Computed values

rock-salt calcium monosulfide (Fm-3m, #225), S vacancy by DD-RSH-CAM (remark: further charges may be stable) → ε(2+/1+) − Ev 2.06 eV, Ec − ε(2+/1+) 2.17 eV, ε(1+/0) − Ev 3.22 eV, donor ionization energy (1+/0) 1.00 eV